Sc2HfTaC4 (P2/m)
functional: r2SCAN meta-GGA
real part of the relative permittivity at 633 nm: -0.75
ε2 at 633 nm: 11

Cd2Zn2SeTe3 (P-4m2)
functional: r2SCAN meta-GGA
lowest optical phonon frequency at Γ (imaginary shown as negative): 31.21 cm⁻¹

FeP2O6 (C2/c)
functional: r2SCAN+U
average electron effective mass: 46.00 mₑ

AgAlGeSe4 (I-4)
functional: r2SCAN and r2SCAN+rVV10
high-frequency dielectric constant: 6.60
ε_ion: 2.37
index of refraction (n): 2.57
birefringence: 0.032
below-gap reflectance: 0.193
electronic contribution to the polarizability: 27.7 Å³ per formula unit

Ba4HfRu3O12 (barium hafnium ruthenium oxide) (R-3m)
functional: r2SCAN meta-GGA
vibrational Helmholtz energy A_vib at 50 K: 56 meV per atom
vibrational Helmholtz energy A_vib at 100 K: 53 meV per atom
vibrational Helmholtz energy A_vib at 200 K: 41 meV per atom
vibrational Helmholtz energy A_vib at 298 K: 20 meV per atom
vibrational Helmholtz energy A_vib at 600 K: -82 meV per atom
vibrational Helmholtz energy A_vib at 1000 K: -273 meV per atom

TlTbP2Se6 (P2_1)
functional: r2SCAN+rVV10 and r2SCAN
electron Fröhlich coupling constant: 1.94
Eb (electron polaron): 31 meV
electron polaron effective mass: 2.0 mₑ
hole polaron coupling constant (Froehlich alpha): 1.67
hole-polaron binding energy Eb: 26 meV
polaronic hole mass: 1.4 mₑ

Zr4BTe4 (C2/m)
functional: r2SCAN meta-GGA
mean ε2 over 800–2500 nm (interband only, no Drude term): 6.7

CClF3 (Cmc2_1)
functional: r2SCAN+rVV10
B0: 9 GPa

Zr6Rh5Pt intermetallic (Immm)
functional: r2SCAN meta-GGA
interband ε2 at 0.5 eV: 135
interband ε2 at 0.75 eV: 54
interband ε2 at 1 eV: 31
interband ε2 at 1.25 eV: 22
interband ε2 at 1.5 eV: 17
interband ε2 at 2 eV: 9.9

UPb3 intermetallic (P4/mmm)
functional: HSE06 hybrid DFT
near-Fermi-level density of states (DOS, window half-width ≈ 0.4 eV): 0.453 states/eV per atom
maximum atom-resolved spin moment: 2.839 μB
lab value: UPb3 (AuCu3 type, Pm-3m): ordered moment = 1.7 μB (for U, neutron diffraction or Mössbauer)

C6H6O6U (Pnnm)
functional: r2SCAN+SOC
spin splitting ΔEVB: 0.00 meV
valence-band spin-splitting strength αv: 0.00 eV Å
conduction-band spin splitting: 0.00 meV
conduction band spin splitting parameter αc: 0.00 eV Å

Rb2LiGa3F12 (rubidium lithium gallium fluoride) (R-3m)
functional: r2SCAN shifted to the HSE06 gap
direct optical absorption onset E_onset at 1 μm⁻¹: 8.18 eV
calculated onset–gap separation (E_onset − E_gap): 0.33 eV
direct optical absorption onset E_onset at 10 μm⁻¹: 8.98 eV
absorption coefficient at 589 nm from direct transitions: 0.00 per μm
maximum theoretical PV efficiency for a 0.5-micrometer-thick absorber (direct absorption only): 0.0 %

Cd3SeTe2 (Immm)
functional: GGA-PBEsol
calculated band-gap energy: 0.0 eV

BaPd(IO3)4 (P1)
functional: r2SCAN meta-GGA
largest electro-optic tensor element rij: 11.8 pm/V
maximum electro-optic figure of merit n³r: 108 pm/V
highest n³r normalized by the relative permittivity in the field direction: 11.2 pm/V

CsKGeSe2S (C2/m)
functional: r2SCAN+rVV10
average electron effective mass: 1.20 mₑ

Zr3Ti3NiAs2 (P-62m)
functional: r2SCAN meta-GGA
shear modulus G: 76.7 GPa
tensile modulus: 195 GPa
transverse contraction ratio: 0.27
mass density: 6.61 g/cm3
inverse volume compressibility: 140 GPa
AU: 0.34

NiTi7(CO3)16 (P-1), (1-11)-oriented surface, non-spin-polarized
functional: r2SCAN meta-GGA
remark: perhaps lowered by a distortion
specific surface energy: 0.5 J m-2

Cs2Rb3Na2Ag8V5O20 (I-42m)
functional: r2SCAN+rVV10
magnetic moment per atom: 0.0 Bohr magnetons per atom

Cu3TaSe2S2 (Cmm2), negative charge carriers (e⁻)
functional: r2SCAN+SOC
absolute Seebeck coefficient S(T = 900 K) at doping level N = 1e+18 cm⁻³: -748 μV K⁻¹
absolute Seebeck coefficient S(T = 900 K) at doping level N = 1e+19 cm⁻³: -549 μV K⁻¹
absolute Seebeck coefficient S(T = 900 K) at doping level N = 1e+20 cm⁻³: -351 μV K⁻¹
absolute Seebeck coefficient S(T = 900 K) at doping level N = 1e+21 cm⁻³: -156 μV K⁻¹

Ga(010)/Mg-terminated KMgF3(001) interface
functional: r2SCAN+rVV10
remark: this method failed a lab check: a work of adhesion's change between two substrates
work of separation (WoS): 0.26 J m-2
work of adhesion (limited to the metal's work of cohesion): 0.26 J m-2
contact angle θ: 143 °

Ba2GeTe2Se2 (P2_1/m), holes
functional: r2SCAN+SOC
remark: The undoped crystal's own electrons and holes change the coefficient by 10 μV/K or more up to 10¹⁸ per cm³ at 900 K, and the second set's often at heavier doping and lower temperature too. Those values hang on the gap, and on giving electrons and holes the same relaxation time. r2SCAN usually makes a gap too narrow. HSE06 gives these bands a gap of 1.42 eV
absolute Seebeck coefficient S(T = 300 K) at doping level N = 1e+18 cm⁻³: 419 μV K⁻¹
absolute Seebeck coefficient S(T = 300 K) at doping level N = 1e+19 cm⁻³: 229 μV K⁻¹
absolute Seebeck coefficient S(T = 300 K) at doping level N = 1e+20 cm⁻³: 85 μV K⁻¹
absolute Seebeck coefficient S(T = 300 K) at doping level N = 1e+21 cm⁻³: 18 μV K⁻¹

WOCl4 (I4)
functional: revTPSS
remark: it relaxed far from the starting structure
E_f: -1.2 eV/atom
lab value: formation enthalpy = -671 kJ/mol (298 K)

Na3SbS3 (P2_13)
functional: r2SCAN meta-GGA
convex hull distance ΔE_hull: 8 meV per atom
E_coh: 3.13 eV/atom
mass density: 2.93 g/cm3
formation energy per atom including spin-orbit coupling: -1.041 eV/atom

Y5Pd2In4 intermetallic (Pbam)
functional: r2SCAN meta-GGA
g(EF): 0.59 per eV per atom

Ti4SeS3Te4 (Cm)
functional: r2SCAN+D3(BJ)
E_f: -1.2 eV/atom

Y2ZrN3 (yttrium zirconium nitride) (I4/mmm)
functional: HSE06 hybrid DFT
lowest optical phonon frequency at Γ (imaginary shown as negative): 169.9 cm⁻¹

Be2SnGeP4 (I-4), V_Ge center
functional: HSE06 hybrid DFT
remark: further charges may be stable
(+/0) level relative to the valence band maximum: 0.26 eV
(+/0) level's depth below the conduction band minimum: 1.37 eV

Rb9In5As8 (rubidium indium arsenide) (Ccce)
functional: HSE06 hybrid DFT
calculated band-gap energy: 1.2 eV

melilite-type Pr2Be2GeO7
functional: r2SCAN meta-GGA
remark: 4f levels left out
convex hull distance ΔE_hull: 0.0 meV per atom
mass density: 5.62 g/cm3

Li6AsO5I (F-43m)
functional: r2SCAN+D3(BJ)-ATM
E_f: -2.0 eV/atom

HfCoB4 (hafnium cobalt boride) (Pbam)
functional: r2SCAN meta-GGA
E_f: -0.6 eV/atom

BaSeF6 (R-3m)
functional: r2SCAN meta-GGA
convex hull distance ΔE_hull: 139 meV per atom
E_coh: 3.81 eV/atom
mass density: 4.43 g/cm3